First-principles data

According to HSE06 hybrid DFT, orthorhombic BaMnF₄ (barium manganese fluoride) (Cmc2₁, #36) (remark: not the ground state) has a volume of the unit cell (24 atoms) of 389.5 Å³ and a volume per atom of 16.23 Å³. At the r2SCAN meta-GGA level, monoclinic sodium hexafluoroaluminate shows a volume of the unit cell of 225.2 Å³ and a number of atoms in the cell of 20. At the PET-OMat-S (machine-learned potential) level, monoclinic In₄P₂AsSb (Pm, #6) shows a volume of the unit cell of 237.4 Å³, a number of formula units Z of 1 and a volume per atom of 29.68 Å³. At the optB86b-vdW level, monoclinic Ba₄RhAsBr₂ (P2/m, #10) shows a volume of the unit cell of 287.8 Å³, a number of formula units Z of 1 and a volume per atom of 35.97 Å³. At the r2SCAN meta-GGA level, tetragonal NaYSn (P4/nmm, #129) shows a volume of the unit cell (6 atoms) of 168.5 Å³ and a volume per atom of 28.09 Å³. According to r2SCAN+rVV10, LaRuF7 (P21/c) has a volume of the unit cell of 559.4 Å³ and a number of atoms in the cell of 36. At the MACE-MPA-0 (machine-learned potential) level, cubic perovskite barium metasilicate shows a volume of the unit cell of 56.79 Å³, a number of atoms in the cell of 5 and a volume per atom of 11.36 Å³. At the r2SCAN meta-GGA level, ScTiAl3C4 (P63mc) shows a volume of the unit cell of 203.0 Å³, a number of formula units Z of 2 and a volume per atom of 11.28 Å³. According to HSE06 hybrid DFT, rhombohedral Nb₄W (R-3m, #166) has a volume of the unit cell (hexagonal axes) of 260.0 Å³ and a number of formula units Z of 3. At the HSEsol level, orthorhombic SrCaSiB₂O₇ (Cmm2, #35) shows a volume of the unit cell of 497.3 Å³ and a number of atoms in the cell of 48. According to HSE03, monoclinic Pd₇Sn₃ (C2/m, #12) has a volume of the unit cell (Z = 2) of 330.7 Å³. According to SevenNet-0 (machine-learned potential), monoclinic Cd₂InAl₃O₈ (Cm, #8) has a volume of the unit cell of 330.4 Å³, a number of formula units Z of 2 and a volume per atom of 11.80 Å³. According to HSE06 hybrid DFT, monoclinic La₃As₂Se (C2/m, #12) has a volume of the unit cell (Z = 2) of 348.1 Å³ and a volume per atom of 29.01 Å³. At the HSE06 hybrid DFT level, rhombohedral CsGeI₃ (cesium germanium iodide) (R3m, #160) shows a volume of the unit cell (hexagonal axes, 15 atoms) of 632.6 Å³ and a volume per atom of 42.17 Å³. At the rigid-ion Morse (force field) level, trigonal Ba₂SrSn₃O₉ (P-3m1, #164) shows a volume of the unit cell of 207.8 Å³, a number of formula units Z of 1 and a volume per atom of 13.85 Å³. At the DFT (PBEsol) level, trigonal Ge₁₁C (P3m1, #156) shows a volume of the unit cell of 252.1 Å³ and a number of atoms in the cell of 12.